| Compound | Space group | Functional | S (undoped, 600 K) [μV K⁻¹] | S (undoped, 900 K) [μV K⁻¹] |
|---|---|---|---|---|
| Bi3SbSe6 | P2_1/m | HSE06 + spin-orbit coupling | -422 | -292 |